Computed values

When MgMnPd₂ (space group Pmma, #51) (double counting: fixed, kelvin: 600) is calculated with r2SCAN+DMFT at 600 K with a fixed double counting, the spectral weight on magnetic ions normalised to the total at the poorer edge of the DMFT energy gap, assigned 0 if there is no gap or a broad band sets it is 0.00 %.
We ran r2SCAN+DMFT at 600 K with a fixed double counting on Heusler Co₂TaAl and found that its spectral weight on magnetic ions normalised to the total at the poorer edge of the DMFT energy gap, assigned 0 if there is no gap or a broad band sets it is 0.00 %.
When Rh₃RuO₈ (space group Immm, #71) (double counting: fixed, bands: r2scan, kelvin: 600) is calculated with r2SCAN+DMFT at 600 K with a fixed double counting, the spectral weight on magnetic ions normalised to the total at the poorer edge of the DMFT energy gap, assigned 0 if there is no gap or a broad band sets it is 0.00 %.
When GaCr3S6 (space group I41/amd) (double counting: fixed, bands: pbesol, kelvin: 600) is calculated with PBEsol+DMFT at 600 K with a fixed double counting, the spectral weight on magnetic ions normalised to the total at the poorer edge of the DMFT energy gap, assigned 0 if there is no gap or a broad band sets it is 55 %.
We ran r2SCAN+DMFT at 600 K on RbBaNiIrO₆ (space group R3̄m, #166) (double counting: following, kelvin: 600) and found that its spectral weight on magnetic ions normalised to the total at the poorer edge of the DMFT energy gap, assigned 0 if there is no gap or a broad band sets it is 0.00 %.
We ran PBEsol+DMFT at 600 K with a fixed double counting on PdSi₂P₃ (space group Imm2, #44) and found that its spectral weight on magnetic ions normalised to the total at the poorer edge of the DMFT energy gap, assigned 0 if there is no gap or a broad band sets it is 0.00 %.
We ran r2SCAN+DMFT at 600 K with a fixed double counting on Fe₄CoB₃ (space group I4/mcm, #140) (double counting: fixed, bands: r2scan, kelvin: 600) and found that its spectral weight on magnetic ions normalised to the total at the poorer edge of the DMFT energy gap, assigned 0 if there is no gap or a broad band sets it is 0.00 %.
We ran PBEsol+DMFT at 600 K with a fixed double counting on VMnCoGa (space group F4̄3m, #216) (double counting: fixed, bands: pbesol, kelvin: 600) and found that its spectral weight on magnetic ions normalised to the total at the poorer edge of the DMFT energy gap, assigned 0 if there is no gap or a broad band sets it is 0.00 %.
When ZnRuO4 (space group P2/c) is calculated with r2SCAN+DMFT at 600 K, the spectral weight on magnetic ions normalised to the total at the poorer edge of the DMFT energy gap, assigned 0 if there is no gap or a broad band sets it is 0.00 %.
We ran r2SCAN+DMFT at 600 K with a fixed double counting on CaRh5P3 (space group Cmcm) and found that its spectral weight on magnetic ions normalised to the total at the poorer edge of the DMFT energy gap, assigned 0 if there is no gap or a broad band sets it is 0.00 %.
We ran r2SCAN+DMFT at 600 K with a fixed double counting on NiPd₆TlH₂ (space group P4/mmm, #123) (double counting: fixed, bands: r2scan, kelvin: 600) and found that its spectral weight on magnetic ions normalised to the total at the poorer edge of the DMFT energy gap, assigned 0 if there is no gap or a broad band sets it is 0.00 %.
We ran PBEsol+DMFT at 600 K with a fixed double counting on Ca₃Ni₇C₂ (space group R3̄m, #166) and found that its spectral weight on magnetic ions normalised to the total at the poorer edge of the DMFT energy gap, assigned 0 if there is no gap or a broad band sets it is 0.00 %.
When YFeC (space group P42/mmc) (double counting: fixed, bands: r2scan, kelvin: 600) is calculated with r2SCAN+DMFT at 600 K with a fixed double counting, the spectral weight on magnetic ions normalised to the total at the poorer edge of the DMFT energy gap, assigned 0 if there is no gap or a broad band sets it is 0.00 %.
When V₂SnC MAX phase is calculated with r2SCAN+DMFT at 600 K with a fixed double counting, the spectral weight on magnetic ions normalised to the total at the poorer edge of the DMFT energy gap, assigned 0 if there is no gap or a broad band sets it is 0.00 %.
When Mn₆FeZnN₂ (space group P4/mmm, #123) (double counting: fixed, kelvin: 600) is calculated with r2SCAN+DMFT at 600 K with a fixed double counting, the spectral weight on magnetic ions normalised to the total at the poorer edge of the DMFT energy gap, assigned 0 if there is no gap or a broad band sets it is 0.00 %.
We ran r2SCAN+DMFT at 600 K on Ba₃Mn₂Sc₂Si₂O₅ (space group I4/mmm, #139) (double counting: following, bands: r2scan, kelvin: 600) and found that its spectral weight on magnetic ions normalised to the total at the poorer edge of the DMFT energy gap, assigned 0 if there is no gap or a broad band sets it is 0.00 %.